Calculated properties

With LDA, we obtain for Al1 Co2 Ga1 (space group P4/mmm) a unit cell volume of 44.50 Å³ and a number of atoms in the cell of 4.
Calculations on Cd4 Hg1 S5 (space group R3m) with r2SCAN yield a unit cell volume (hexagonal axes) of 765.3 Å³ and a number of atoms in the cell of 30.